Tl3In2Cl2Br3 (space group Cm, monoclinic), (001)-plane biaxial strain: -2.4% | DFT (r2SCAN) | lowest optical-branch frequency at the BZ center (negative for an imaginary mode): 24.95 1/cm
NaSr2AsO (space group P4/mmm) | WC | lowest optical-branch frequency at the BZ center (negative for an imaginary mode): 62.81 1/cm
HgTlAs3O6 (space group R3, rhombohedral) | DFT-PBEsol | lowest optical-branch frequency at the BZ center (negative for an imaginary mode): 38.04 1/cm | mean clamped-ion dielectric constant: 4.691 | direction-averaged n(0): 2.166 | birefringence Δn (ne − no): -0.150
Ti2AgGa (space group Fm-3m, cubic) | PET-MAD-S 1.6 (machine-learned potential) | lowest optical-branch frequency at the BZ center (negative for an imaginary mode): 115.4 1/cm
CoCu2In2 (space group P3m1, trigonal), fixed CoAu2In2 cell | DFT (r2SCAN) (remark: doubtful) | lowest optical-branch frequency at the BZ center (negative for an imaginary mode): 66.24 1/cm
NiPtSn2 (space group P-3m1, trigonal) | hybrid DFT (HSE06) | lowest optical-branch frequency at the BZ center (negative for an imaginary mode): 122.6 1/cm
CdZn3S3Te (space group Cm), +1.5% uniaxial strain along [100] | hybrid DFT (HSE06) | lowest optical-branch frequency at the BZ center (negative for an imaginary mode): 37.18 1/cm
K2Na2GeO4 (space group C2/m), on the lattice of K2Na2SnO4 | DFT (r2SCAN) | lowest optical-branch frequency at the BZ center (negative for an imaginary mode): -251.9 1/cm
PbSnMgTe3 (space group Imm2) | PET-OMat-S (machine-learned potential) | lowest optical-branch frequency at the BZ center (negative for an imaginary mode): -38.21 1/cm
ZrNbN2 (space group P4/mmm, tetragonal), shear strain of +3.38% between the [110] and [001] directions | SevenNet-0 (machine-learned potential) | lowest optical-branch frequency at the BZ center (negative for an imaginary mode): -210.9 1/cm
TiMoInC (space group P63mc, hexagonal) | DFT-PBEsol | lowest optical-branch frequency at the BZ center (negative for an imaginary mode): 68.21 1/cm | ρph(300 K) in the ab plane: 22.30 μΩ·cm | ρph(300 K) along c: 37.92 μΩ·cm | λ: 0.296 | electron mean free path λ (300 K): 6.807 nm
LaAl3C3 (space group P63/mmc, hexagonal) | PET-MAD-S 1.6 (machine-learned potential) | lowest optical-branch frequency at the BZ center (negative for an imaginary mode): -88.17 1/cm
YCu5As (space group P4/mmm, tetragonal) | DFT-PBEsol | lowest optical-branch frequency at the BZ center (negative for an imaginary mode): -64.48 1/cm
Nb2CoIr3 (space group R-3m, rhombohedral) | DFT-PBEsol | lowest optical-branch frequency at the BZ center (negative for an imaginary mode): -97.20 1/cm
MgIn2GeN4 (space group I-42m, tetragonal), (100)-plane biaxial strain: -1% | PET-OMAD-S (machine-learned potential) | lowest optical-branch frequency at the BZ center (negative for an imaginary mode): 133.2 1/cm
CuO (space group P42/mmc, tetragonal), under uniaxial strain of -2.4% in the [100] direction | DFT-PBEsol | lowest optical-branch frequency at the BZ center (negative for an imaginary mode): 169.2 1/cm
V4Rh (space group I4/m, tetragonal) | DFT (r2SCAN) | lowest optical-branch frequency at the BZ center (negative for an imaginary mode): 173.3 1/cm
CuCd2InSe4 (space group Cm, monoclinic), +2% (010) biaxial strain, out-of-plane dimension fixed | DFT (r2SCAN) | lowest optical-branch frequency at the BZ center (negative for an imaginary mode): 40.03 1/cm
AlBN2 (space group Pmn21, orthorhombic) | DFT (r2SCAN) | lowest optical-branch frequency at the BZ center (negative for an imaginary mode): 295.0 1/cm | average lattice thermal conductivity at 300 K: 54.32 W/(m·K) | lattice thermal conductivity (κxx + κyy + κzz)/3 at 300 K with one isotope per element: 55.34 W/(m·K)
InAlP2 (space group I-42d, tetragonal), (001)-plane biaxial strain: -1.5% | DFT (r2SCAN) | lowest optical-branch frequency at the BZ center (negative for an imaginary mode): 84.41 1/cm
HfZrMoRh (space group P4mm, tetragonal) | DFT (r2SCAN) (remark: doubtful: differences from other cells or methods may come from unequal k-meshes, smearings or other settings) | lowest optical-branch frequency at the BZ center (negative for an imaginary mode): 92.16 1/cm
TlBr2I (space group C2/m, monoclinic) | DFT (LDA) | lowest optical-branch frequency at the BZ center (negative for an imaginary mode): 18.75 1/cm
LiAgPb2Br6 (space group R3, rhombohedral), fixed LiAgPb2Cl6 cell | DFT (r2SCAN) | lowest optical-branch frequency at the BZ center (negative for an imaginary mode): 39.39 1/cm | mean clamped-ion dielectric constant: 4.962 | direction-averaged n(0): 2.228 | birefringence Δn (ne − no): -0.084
WSCl4 (space group P-1), at 1 GPa | HSE06+D3(BJ) | lowest optical-branch frequency at the BZ center (negative for an imaginary mode): 52.39 1/cm
CuMgAs (space group P63mc) | PET-MAD-S 1.6 (machine-learned potential) | lowest optical-branch frequency at the BZ center (negative for an imaginary mode): 38.70 1/cm
Ti3Ir2Pt (space group P4/mmm, tetragonal) | PET-OMAD-S (machine-learned potential) | lowest optical-branch frequency at the BZ center (negative for an imaginary mode): 60.92 1/cm
NbMoPd (space group P4/nmm) | CHGNet 0.3.0 (machine-learned potential) | lowest optical-branch frequency at the BZ center (negative for an imaginary mode): 53.60 1/cm
SbRhF6 (space group R-3, rhombohedral) | DFT-PBEsol | lowest optical-branch frequency at the BZ center (negative for an imaginary mode): 102.5 1/cm
HgZn4Se2Te3 (space group R3m, rhombohedral), under uniaxial strain of -1.2% in the [11-20] direction | PET-OMat-S+D3(BJ) (machine-learned potential) | lowest optical-branch frequency at the BZ center (negative for an imaginary mode): 16.78 1/cm
ZrMo2O8 (space group C2/m, monoclinic), shear strain of +1.12% between the [100] and [010] directions | rVV10 | lowest optical-branch frequency at the BZ center (negative for an imaginary mode): 66.45 1/cm
TaVCr4Ga2 (space group I4/mmm, tetragonal) | MACE-MPA-0 (machine-learned potential) | lowest optical-branch frequency at the BZ center (negative for an imaginary mode): 117.2 1/cm
B3AlP3As (space group Amm2) | hybrid DFT (HSE06) | lowest optical-branch frequency at the BZ center (negative for an imaginary mode): 79.04 1/cm